Computed values

crystal & space group & functional & remark & ΔE relative to the Cmc21 configuration [meV/atom] \\
\hline
NaSnBr3 & P1 & r²SCAN+rVV10 & doubtful: it includes the strain energy of another functional's geometry & -5.478 \\